Computed values

formula  symmetry  method  result
CdZnO2  I-42d  r²SCAN shifted to the HSE06 gap  calculated onset–gap separation (E_onset − E_gap) 0.02 eV; energy at which direct absorption first reaches 10 per micrometre 1.95 eV; linear absorption coefficient (direct transitions, 589 nm) 11 per μm; ideal solar conversion efficiency of a 0.5 micron thick PV cell without phonon-assisted absorption 32.0 %
Cs3Zr2I9  P63/mmc  r²SCAN+rVV10 shifted to the HSE06 gap  calculated onset–gap separation (E_onset − E_gap) 0.19 eV; energy at which direct absorption first reaches 10 per micrometre 1.38 eV; linear absorption coefficient (direct transitions, 589 nm) 1.1 per μm; ideal solar conversion efficiency of a 0.5 micron thick PV cell without phonon-assisted absorption 18.8 %
Ba4Y2Cu6O13  Fmmm  r²SCAN shifted to the HSE06 gap  calculated onset–gap separation (E_onset − E_gap) 0.29 eV; energy at which direct absorption first reaches 10 per micrometre 2.80 eV; linear absorption coefficient (direct transitions, 589 nm) 0.00 per μm; ideal solar conversion efficiency of a 0.5 micron thick PV cell without phonon-assisted absorption 11.6 %
Li2Tl2US4  C2/m  r²SCAN shifted to the HSE06 gap  calculated onset–gap separation (E_onset − E_gap) 0.38 eV; energy at which direct absorption first reaches 10 per micrometre 2.90 eV; linear absorption coefficient (direct transitions, 589 nm) 0.00 per μm; ideal solar conversion efficiency of a 0.5 micron thick PV cell without phonon-assisted absorption 9.0 %
Rb2NaPaSe4  P2/m  r²SCAN+rVV10 shifted to the HSE06 gap  calculated onset–gap separation (E_onset − E_gap) 0.21 eV; energy at which direct absorption first reaches 10 per micrometre 2.76 eV; linear absorption coefficient (direct transitions, 589 nm) 0.00 per μm; ideal solar conversion efficiency of a 0.5 micron thick PV cell without phonon-assisted absorption 11.8 %
YCmSe3  Cmcm  r²SCAN+rVV10 shifted to the HSE06 gap  calculated onset–gap separation (E_onset − E_gap) 0.85 eV; energy at which direct absorption first reaches 10 per micrometre 2.78 eV; linear absorption coefficient (direct transitions, 589 nm) 1.7 per μm; ideal solar conversion efficiency of a 0.5 micron thick PV cell without phonon-assisted absorption 12.6 %
Cs2K5O2Br3  I4/mmm  r²SCAN+rVV10 shifted to the HSE06 gap  calculated onset–gap separation (E_onset − E_gap) 0.09 eV; energy at which direct absorption first reaches 10 per micrometre 5.34 eV; linear absorption coefficient (direct transitions, 589 nm) 0.00 per μm; ideal solar conversion efficiency of a 0.5 micron thick PV cell without phonon-assisted absorption 10.8 %
Mg3V5O4(BO3)4  P1  r²SCAN+U shifted to the HSE06 gap  calculated onset–gap separation (E_onset − E_gap) 0.01 eV; energy at which direct absorption first reaches 10 per micrometre 1.38 eV; linear absorption coefficient (direct transitions, 589 nm) 0.45 per μm; ideal solar conversion efficiency of a 0.5 micron thick PV cell without phonon-assisted absorption 22.7 %
TiFe4Si3  P4/mmm  r²SCAN shifted to the HSE06 gap  calculated onset–gap separation (E_onset − E_gap) 0.01 eV; energy at which direct absorption first reaches 10 per micrometre 1.28 eV; linear absorption coefficient (direct transitions, 589 nm) 33 per μm; ideal solar conversion efficiency of a 0.5 micron thick PV cell without phonon-assisted absorption 33.0 %
CeMnBr6  P-31m  r²SCAN+U+rVV10 shifted to the HSE06 gap  calculated onset–gap separation (E_onset − E_gap) 0.13 eV; energy at which direct absorption first reaches 10 per micrometre 2.20 eV; linear absorption coefficient (direct transitions, 589 nm) 0.77 per μm; ideal solar conversion efficiency of a 0.5 micron thick PV cell without phonon-assisted absorption 20.0 %
Rb2Sc2PaS6  C2/m  r²SCAN+rVV10 shifted to the HSE06 gap  calculated onset–gap separation (E_onset − E_gap) 0.02 eV; energy at which direct absorption first reaches 10 per micrometre 1.84 eV; linear absorption coefficient (direct transitions, 589 nm) 2.6 per μm; ideal solar conversion efficiency of a 0.5 micron thick PV cell without phonon-assisted absorption 25.5 %
Na2SrCdAs2  Pmc21  r²SCAN+rVV10 shifted to the HSE06 gap  calculated onset–gap separation (E_onset − E_gap) 0.13 eV; energy at which direct absorption first reaches 10 per micrometre 2.16 eV; linear absorption coefficient (direct transitions, 589 nm) 9.1 per μm; ideal solar conversion efficiency of a 0.5 micron thick PV cell without phonon-assisted absorption 21.3 %
Tl3Y3NpSe8  R-3m  r²SCAN+rVV10 shifted to the HSE06 gap  calculated onset–gap separation (E_onset − E_gap) 0.87 eV; energy at which direct absorption first reaches 10 per micrometre 3.13 eV; linear absorption coefficient (direct transitions, 589 nm) 0.65 per μm; ideal solar conversion efficiency of a 0.5 micron thick PV cell without phonon-assisted absorption 13.1 %
NbOI2Cl  C2  r²SCAN+rVV10 shifted to the HSE06 gap  calculated onset–gap separation (E_onset − E_gap) 0.16 eV; energy at which direct absorption first reaches 10 per micrometre 2.41 eV; linear absorption coefficient (direct transitions, 589 nm) 1.7 per μm; ideal solar conversion efficiency of a 0.5 micron thick PV cell without phonon-assisted absorption 21.0 %
FeAu3O6  C2/m  r²SCAN+U shifted to the HSE06 gap  calculated onset–gap separation (E_onset − E_gap) 0.36 eV; energy at which direct absorption first reaches 10 per micrometre 3.22 eV; linear absorption coefficient (direct transitions, 589 nm) 0.00 per μm; ideal solar conversion efficiency of a 0.5 micron thick PV cell without phonon-assisted absorption 8.5 %
Ra2CmMoO6  I4/mmm  r²SCAN+U shifted to the HSE06 gap  calculated onset–gap separation (E_onset − E_gap) 0.93 eV; energy at which direct absorption first reaches 10 per micrometre 2.84 eV; linear absorption coefficient (direct transitions, 589 nm) 3.5 per μm; ideal solar conversion efficiency of a 0.5 micron thick PV cell without phonon-assisted absorption 11.1 %
AcFe2Cl8  P-1  r²SCAN+U+rVV10 shifted to the HSE06 gap  calculated onset–gap separation (E_onset − E_gap) 1.02 eV; energy at which direct absorption first reaches 10 per micrometre 3.66 eV; linear absorption coefficient (direct transitions, 589 nm) 0.00 per μm; ideal solar conversion efficiency of a 0.5 micron thick PV cell without phonon-assisted absorption 6.9 %
La2HfVN5  Cmc21  r²SCAN shifted to the HSE06 gap  calculated onset–gap separation (E_onset − E_gap) 0.46 eV; energy at which direct absorption first reaches 10 per micrometre 2.91 eV; linear absorption coefficient (direct transitions, 589 nm) 0.80 per μm; ideal solar conversion efficiency of a 0.5 micron thick PV cell without phonon-assisted absorption 16.4 %
ZnCr2PaO8  F222  r²SCAN+U shifted to the HSE06 gap  calculated onset–gap separation (E_onset − E_gap) 0.06 eV; energy at which direct absorption first reaches 10 per micrometre 2.20 eV; linear absorption coefficient (direct transitions, 589 nm) 0.00 per μm; ideal solar conversion efficiency of a 0.5 micron thick PV cell without phonon-assisted absorption 17.9 %
CuScSnSe3  P21/m  r²SCAN shifted to the HSE06 gap  calculated onset–gap separation (E_onset − E_gap) 0.53 eV; energy at which direct absorption first reaches 10 per micrometre 2.42 eV; linear absorption coefficient (direct transitions, 589 nm) 1.2 per μm; ideal solar conversion efficiency of a 0.5 micron thick PV cell without phonon-assisted absorption 18.3 %
Rb2MoI2Br4  C2/m  r²SCAN+U+rVV10 shifted to the HSE06 gap  calculated onset–gap separation (E_onset − E_gap) 0.54 eV; energy at which direct absorption first reaches 10 per micrometre 2.22 eV; linear absorption coefficient (direct transitions, 589 nm) 1.7 per μm; ideal solar conversion efficiency of a 0.5 micron thick PV cell without phonon-assisted absorption 18.6 %
BaMg2Bi2  P-3m1  r²SCAN+rVV10 shifted to the HSE06 gap  calculated onset–gap separation (E_onset − E_gap) 0.12 eV; energy at which direct absorption first reaches 10 per micrometre 1.93 eV; linear absorption coefficient (direct transitions, 589 nm) 23 per μm; ideal solar conversion efficiency of a 0.5 micron thick PV cell without phonon-assisted absorption 29.0 %
Cs2K2HgBi2  R-3m  r²SCAN shifted to the HSE06 gap with spin–orbit coupling  calculated onset–gap separation (E_onset − E_gap) 0.47 eV; energy at which direct absorption first reaches 10 per micrometre 1.70 eV; linear absorption coefficient (direct transitions, 589 nm) 17 per μm; ideal solar conversion efficiency of a 0.5 micron thick PV cell without phonon-assisted absorption 17.8 %
MgCdS2  R-3m  r²SCAN shifted to the HSE06 gap  calculated onset–gap separation (E_onset − E_gap) 1.32 eV; energy at which direct absorption first reaches 10 per micrometre 4.37 eV; linear absorption coefficient (direct transitions, 589 nm) 0.00 per μm; ideal solar conversion efficiency of a 0.5 micron thick PV cell without phonon-assisted absorption 0.8 %
CrSbO5  C2/c  r²SCAN+U shifted to the HSE06 gap  calculated onset–gap separation (E_onset − E_gap) 0.18 eV; energy at which direct absorption first reaches 10 per micrometre 3.52 eV; linear absorption coefficient (direct transitions, 589 nm) 0.00 per μm; ideal solar conversion efficiency of a 0.5 micron thick PV cell without phonon-assisted absorption 9.0 %
Cs2MoI4Cl2  P-1  r²SCAN+U+rVV10 shifted to the HSE06 gap  calculated onset–gap separation (E_onset − E_gap) 0.09 eV; linear absorption coefficient (direct transitions, 589 nm) 2.3 per μm; ideal solar conversion efficiency of a 0.5 micron thick PV cell without phonon-assisted absorption 5.9 %
CsRbPdSe2  Imm2  r²SCAN+rVV10 shifted to the HSE06 gap  calculated onset–gap separation (E_onset − E_gap) 0.74 eV; energy at which direct absorption first reaches 10 per micrometre 2.96 eV; linear absorption coefficient (direct transitions, 589 nm) 0.00 per μm; ideal solar conversion efficiency of a 0.5 micron thick PV cell without phonon-assisted absorption 7.8 %
Gd5Co2O12  P1  r²SCAN+U shifted to the HSE06 gap  calculated onset–gap separation (E_onset − E_gap) 0.13 eV; energy at which direct absorption first reaches 10 per micrometre 1.85 eV; linear absorption coefficient (direct transitions, 589 nm) 13 per μm; ideal solar conversion efficiency of a 0.5 micron thick PV cell without phonon-assisted absorption 25.1 %
LaBi3Mn8O20  Pm  r²SCAN+U shifted to the HSE06 gap  calculated onset–gap separation (E_onset − E_gap) 0.07 eV; energy at which direct absorption first reaches 10 per micrometre 3.21 eV; linear absorption coefficient (direct transitions, 589 nm) 0.00 per μm; ideal solar conversion efficiency of a 0.5 micron thick PV cell without phonon-assisted absorption 10.1 %
HgMnPoO6  P312  r²SCAN shifted to the HSE06 gap  calculated onset–gap separation (E_onset − E_gap) 0.86 eV; energy at which direct absorption first reaches 10 per micrometre 2.75 eV; linear absorption coefficient (direct transitions, 589 nm) 0.61 per μm; ideal solar conversion efficiency of a 0.5 micron thick PV cell without phonon-assisted absorption 12.8 %
Sr4RuO6  R-3c  r²SCAN shifted to the HSE06 gap  calculated onset–gap separation (E_onset − E_gap) 0.24 eV; energy at which direct absorption first reaches 10 per micrometre 3.14 eV; linear absorption coefficient (direct transitions, 589 nm) 0.58 per μm; ideal solar conversion efficiency of a 0.5 micron thick PV cell without phonon-assisted absorption 9.9 %
BaCaHgSb2  Cmc21  r²SCAN+rVV10 shifted to the HSE06 gap  calculated onset–gap separation (E_onset − E_gap) 0.22 eV; energy at which direct absorption first reaches 10 per micrometre 1.86 eV; linear absorption coefficient (direct transitions, 589 nm) 18 per μm; ideal solar conversion efficiency of a 0.5 micron thick PV cell without phonon-assisted absorption 17.8 %